First-principles data

Within r2SCAN, WC-type HfS in P-6m2 is found to have a mass density of 10.21 g/cm^3, a ΔE vs. competing phases of -149 meV/atom, a cohesive energy per atom of 6.35 eV/atom and an electronic density of states at the Fermi level N(EF) of 0.06 per eV per atom. HfTiN2 in R-3m was studied in r2SCAN, where its mass density equals 9.95 g/cm^3, its ΔE vs. competing phases equals 41 meV/atom, its cohesive energy per atom equals 7.05 eV/atom and its electronic density of states at the Fermi level N(EF) equals 0.39 per eV per atom.